Simulation summary

formula; symmetry; system; theory; remark; result
TlF(201)/tetragonal BaTiO3(110) interface; -; -; r2SCAN+rVV10; -; "ideal work of separation 1.19 J m-2; shortest interatomic distance across the interface 2.08 Å; interfacial dipole -0.80 eV"
O6 Se1 Sr1 Zr1; P312; -; r2SCAN; -; computed band-gap energy 2.56 eV
potassium lanthanum iridium oxide K3LaIr6O19; R3; -; r2SCAN; -; cell volume per atom 14.2 A^3/atom
BCT-zinc oxide; -; -; r2SCAN; -; "mean Bader atomic volume of zinc 10.9 Å^3; mean Bader atomic volume of oxygen 13.7 Å^3"
TiPt4Al3; P4/mmm; -; LDA; -; density of states within about 0.2 eV of the Fermi energy 0.492 states/eV per atom
Ca10 O25 P6; P-6; -; r2SCAN; -; "dNN(P–O) 1.53 Å; dNN(Ca–O) 2.16 Å"
Y2AuO4; I4/mmm; -; r2SCAN; -; "ħω_p 4.17 eV; Fermi velocity vF (rms) 12.6 ×10⁵ m/s; resistivity–mean free path product (ρλ) 35.5 ×10⁻¹⁶ Ω m²; plasma frequency along the direction where it is lowest 0.02 eV; largest principal value of ωp 5.11 eV; ρλ product along the best axis 23.6 ×10⁻¹⁶ Ω m²"
Ag2ZnIn2S5; Cm; -; r2SCAN+rVV10; -; cell volume per atom 23.1 A^3/atom
zinc tantalate (ZnTa2O6); P321; -; r2SCAN; -; "pressure coefficient of the band gap dE_g/dP 0.9 meV/GPa; computed hydrostatic deformation potential of the gap (dE_g/dlnV) -0.19 eV; computed direct-gap volume deformation potential aV -0.09 eV; bulk modulus 219 GPa"
Ga2 O14 P4 Sr1(112) surface; P-1; O termination above half a plane of O and O, from the bulk band edges; r2SCAN; -; surface electron affinity χ 3.59 eV
Al3GaS4Te2; Cm; -; r2SCAN; doubtful: two programs disagree under PBEsol; average nearest-neighbor distance ⟨dNN⟩ 2.340 Å
Zr-Ni-Ir-Al compound ZrNiIrAl; F-43m; -; r2SCAN; -; cell volume per atom 15.1 A^3/atom